Fe1 Np1 O5 Sr1 in C2/c was studied in r2SCAN+U shifted to the HSE06 gap, where its n(589 nm) at 27° from c equals 2.37, its index of refraction at 49° to the a-axis for a wavelength of 589 nm equals 2.40 and its refractive index n along [010] at λ = 589 nm equals 2.64.
Within r2SCAN+U shifted to the HSE06 gap, Na6Co(SO4)4·4H2O in P-1 is found to have a refractive index at 589 nm in a direction 28° from the b axis of 1.53, an index of refraction at 41° to the a-axis for a wavelength of 589 nm of 1.54 and a n(589 nm) nearly ⊥ ab of 1.56.